Calculated properties

With DFT-r2SCAN, we obtain for Sr5Rh (Pnma) a saturation magnetic polarisation J_s of 0.010 T and a Fermi-level spin polarization of 1 %.
Calculations on BNi5Si (P4/mmm) with DFT-r2SCAN yield a saturation magnetic polarisation J_s of 0.069 T and a Fermi-level spin polarization of -40 %.
With r2SCAN+U, we obtain for Zr3TiF15 (C2/c) a saturation magnetic polarisation J_s of 0.051 T.
With DFT-r2SCAN, we obtain for Al12CrFe (Amm2) a saturation magnetic polarisation J_s of 0.025 T and a Fermi-level spin polarization of -17 %.
Calculations on Ce2CrO2P2Rh (P-4m2) with DFT-r2SCAN yield a saturation magnetic polarisation J_s of 0.17 T and a Fermi-level spin polarization of -46 %.